Computed values

Formula; Space group; Case; Theory; Result
Si3C4; C2/m; +1.5% shear deformation between [100] and [010]; HLE17; theoretical lowest direct band-gap energy E_dir 2.256 eV
CaY2Ga9; P4/mmm; -; r2SCAN; bulk modulus K 64 GPa